First-principles data

Crystal  Space group  Theory  Unit-cell volume (6 atoms) [Å³]
Mg2HfZn3  P4/mmm, no. 123  PET-OMAD-S (machine-learned potential)  102.3